GdBiOSe2 (P4/nmm) by r²SCAN+rVV10 → m*_DOS (electrons) 0.82 m_e, effective density of states in the conduction band at 300 K 1.9e+19 cm^-3, energy difference from the first conduction band to the next with the same spin 0.10 eV, hole effective mass 0.19 m_e, density of states effective mass of holes 1.2 m_e, VB effective density of states at 300 K 3.2e+19 cm^-3
C10H12N2O4S (P-1, triclinic) by r²SCAN+rVV10 → ∂Eg/∂p -125 meV/GPa, calculated band gap volume deformation potential 1.59 eV, calculated direct band gap deformation potential ∂Eg,dir/∂ln V 1.18 eV, bulk modulus 12.7 GPa